Simulation summary

Calculations on NaPr2OsO6 in P21/c with r²SCAN yield a Curie–Weiss temperature excluding 4f moments of -75 K.